Computed values

| crystal | theory | work of separation per unit area [J/m²] | minimum atom–atom distance between film and substrate [angstrom] | interface dipole potential [eV] |
|---|---|---|---|---|
| R-3c Fe2O3(01-12) on Fm-3m HfO2(110) | r²SCAN+rVV10 | 1.94 | 1.89 | 0.883 |